r2SCAN predicts that RhPt3Zn4 in P4/mmm, no. 123 has an E_hull of 14 meV/atom, an E_coh per atom of 4.14 eV/atom, a total density of states (TDOS) at EF of 0.19 per eV per atom, an unenhanced Sommerfeld coefficient γ of 3.52 mJ/(mol K²), a crystal density of 14.23 g/cm3 and a DFT+SOC formation energy of -0.565 eV/atom.
r2SCAN predicts that La2ScZn3Ga4 in P-4m2, no. 115 has an E_hull of 75 meV/atom, an E_coh per atom of 3.34 eV/atom, a total density of states (TDOS) at EF of 0.32 per eV per atom, an unenhanced Sommerfeld coefficient γ of 7.6 mJ/(mol K²) and a crystal density of 6.41 g/cm3.
PBEsol+DMFT gives RhAu2Zn5 in Fmmm, no. 69 an electronic specific heat coefficient of 4.960 mJ/(mol K²).
PBEsol gives Lu3AlN in Pm-3m, no. 221 a lowest ω_opt(Γ) (< 0 if imaginary) of 107.5 cm^-1, a mean linear thermal expansivity at 300 K of 8.185 10⁻⁶/K, a mode-averaged Grüneisen parameter at T = 300 K of 1.325, a heat capacity Cp at 300 K of 115.00 J/(mol K) and a standard entropy at 298.15 K of 165.25 J/(mol K).
a learned potential, harmonic, on a structure that the potential relaxed and DFT didn't gives Ca2LaTaO6 in Pc, no. 7 an upper-to-lower edge frequency ratio of the lowest phonon band gap (machine-learning potential, 1 if no gap) of 1.02, a zero-point vibrational energy (ZPVE) from a machine-learning interatomic potential of 60.0 meV/atom and a S_vib (298 K, MLIP) of 215 J/(mol K).
PET-OMat, harmonic, on a structure that the potential relaxed and DFT didn't predicts that FeNi2Au in Cmcm, no. 63 has an upper-to-lower edge frequency ratio of the lowest phonon band gap (machine-learning potential, 1 if no gap) of 1, a zero-point vibrational energy (ZPVE) from a machine-learning interatomic potential of 31.9 meV/atom and a S_vib (298 K, MLIP) of 134.4 J/(mol K).
r2SCAN gives Li2B3O4F3 in P212121, no. 19 a CV,m at 50 K of 29 J/(mol K), a CV,m at 100 K of 64 J/(mol K), a CV,m at 200 K of 127 J/(mol K), a CV,m at 298 K of 174 J/(mol K), a CV,m at 600 K of 247 J/(mol K) and a CV,m at 1000 K of 277 J/(mol K).
r2SCAN gives ordered InP0.25As0.75 in P-4m2, no. 115 a lowest ω_opt(Γ) (< 0 if imaginary) of 49.96 cm^-1, a mean linear thermal expansivity at 300 K of 5.361 10⁻⁶/K, a mode-averaged Grüneisen parameter at T = 300 K of 0.690, a heat capacity Cp at 300 K of 47.10 J/(mol K) and a standard entropy at 298.15 K of 73.24 J/(mol K).
r2SCAN gives Sc6PtAs2 in P-62m, no. 189 an E_hull of 31 meV/atom, an E_coh per atom of 5.01 eV/atom, a total density of states (TDOS) at EF of 0.65 per eV per atom, an unenhanced Sommerfeld coefficient γ of 13.77 mJ/(mol K²), a crystal density of 5.55 g/cm3 and a DFT+SOC formation energy of -1.057 eV/atom.
r2SCAN gives ordered Ga0.5Al0.5N in P3m1, no. 156 a CV,m at 50 K of 2.2 J/(mol K), a CV,m at 100 K of 9.2 J/(mol K), a CV,m at 200 K of 22.6 J/(mol K), a CV,m at 298 K of 32.4 J/(mol K), a CV,m at 600 K of 44.2 J/(mol K) and a CV,m at 1000 K of 47.6 J/(mol K).
PBEsol predicts that chalcopyrite CdGeP2 has a lowest ω_opt(Γ) (< 0 if imaginary) of 59.41 cm^-1, a mean linear thermal expansivity at 300 K of 4.937 10⁻⁶/K, a mode-averaged Grüneisen parameter at T = 300 K of 0.654, a heat capacity Cp at 300 K of 89.40 J/(mol K) and a standard entropy at 298.15 K of 121.76 J/(mol K). As measured, it has a linear thermal expansion coefficient of 3.2 10⁻⁶/K (300 K) and a standard entropy of 135.6 J/(mol K).
r2SCAN predicts that Ce2Fe12P7 in P-6 has an E_hull of 38 meV/atom, an E_coh per atom of 4.71 eV/atom, a total density of states (TDOS) at EF of 0.25 per eV per atom, an unenhanced Sommerfeld coefficient γ of 12.4 mJ/(mol K²) and a crystal density of 7.40 g/cm3.